First-principles data

manganese rhodium sulfide (MnRh5S) (space group P4/mmm) was studied in r2SCAN, where its shear modulus μ equals 93.9 GPa, its modulus of elasticity equals 246 GPa, its ν equals 0.31, its theoretical density equals 10.2 g/cm3, its incompressibility K equals 217 GPa and its universal anisotropy index A^U equals 0.37.

Within r2SCAN, intermetallic Hf2ZnAl3 (space group P63/mmc) is found to have a shear modulus μ of 99.9 GPa, a modulus of elasticity of 237 GPa, a ν of 0.19, a theoretical density of 8.29 g/cm3, an incompressibility K of 127 GPa and a universal anisotropy index A^U of 0.02.

Within r2SCAN, intermetallic Sc2Ta2Ni2Pt3 (space group I4/mmm) is found to have a shear modulus μ of 47 GPa and a modulus of elasticity of 130 GPa.

Within r²SCAN+rVV10, arsenopyrite-type RhP2 is found to have a shear modulus μ of 120 GPa and a modulus of elasticity of 297 GPa.